Simulation summary

r²SCAN with HSE06 band edges predicts that antisite calcium on the palladium sublattice (Ca_Pd) in orthorhombic barium calcium palladium oxide (Ba2CaPd3O6) (No. 69) (site 16n at 0.16 0 0.15, in the growth that favours it most) has a defect formation energy at the valence band maximum (q = 0) of 1.78 eV.
r²SCAN+D3(BJ) gives a freestanding sheet of monoclinic SnPtSSe3 (No. 8) (1 layer) an energy of cleavage of 0.34 J m⁻².